Hg2SnSiP4 in I-4, tetragonal (at 300 K) was studied in r2SCAN, where its frequency ω at which the normalized cumulative κL reaches 50% equals 24 cm-1 and its frequency ω at which the normalized cumulative κL reaches 90% equals 101 cm-1.
Within r2SCAN, BeIn2S4 in I-42m, tetragonal (at 600 K) is found to have a frequency ω at which the normalized cumulative κL reaches 50% of 34 cm-1 and a frequency ω at which the normalized cumulative κL reaches 90% of 74 cm-1.
Sr2PrSbO6 in P2_1/c, monoclinic (at 300 K) was studied in r2SCAN, where its frequency ω at which the normalized cumulative κL reaches 50% equals 56 cm-1 and its frequency ω at which the normalized cumulative κL reaches 90% equals 187 cm-1.
FeGe2 in I4/mcm (at 300 K) was studied in r2SCAN, where its frequency ω at which the normalized cumulative κL reaches 50% equals 78 cm-1 and its frequency ω at which the normalized cumulative κL reaches 90% equals 196 cm-1.
K3SmGa3B12S12I in P6_322, hexagonal (at 300 K) was studied in r2SCAN, where its frequency ω at which the normalized cumulative κL reaches 50% equals 46 cm-1 and its frequency ω at which the normalized cumulative κL reaches 90% equals 190 cm-1.
Within r2SCAN, PrTaO4 in P2_1/c, monoclinic (at 300 K) is found to have a frequency ω at which the normalized cumulative κL reaches 50% of 65 cm-1 and a frequency ω at which the normalized cumulative κL reaches 90% of 259 cm-1.
Within r²SCAN+rVV10, grumiplucite (Bi2HgS4) in C2/m (at 300 K) is found to have a frequency ω at which the normalized cumulative κL reaches 50% of 26 cm-1 and a frequency ω at which the normalized cumulative κL reaches 90% of 87 cm-1.
Within r2SCAN, ZnGeAsP in I2_12_12_1, orthorhombic (at 600 K) is found to have a frequency ω at which the normalized cumulative κL reaches 50% of 46 cm-1 and a frequency ω at which the normalized cumulative κL reaches 90% of 103 cm-1.
Within r2SCAN, Li2ZnGeO4 in Pc, monoclinic (at 600 K) is found to have a frequency ω at which the normalized cumulative κL reaches 50% of 64 cm-1 and a frequency ω at which the normalized cumulative κL reaches 90% of 128 cm-1.
Cu2InAlSe4 in I-42m, tetragonal (at 300 K) was studied in r2SCAN, where its frequency ω at which the normalized cumulative κL reaches 50% equals 25 cm-1 and its frequency ω at which the normalized cumulative κL reaches 90% equals 59 cm-1.
Pr2SnS5 in Pbam, orthorhombic (at 600 K) was studied in r2SCAN, where its frequency ω at which the normalized cumulative κL reaches 50% equals 66 cm-1 and its frequency ω at which the normalized cumulative κL reaches 90% equals 157 cm-1.
Within r²SCAN+rVV10, MnGe2Se4 in R-3m, rhombohedral (at 600 K) is found to have a frequency ω at which the normalized cumulative κL reaches 50% of 62 cm-1 and a frequency ω at which the normalized cumulative κL reaches 90% of 102 cm-1.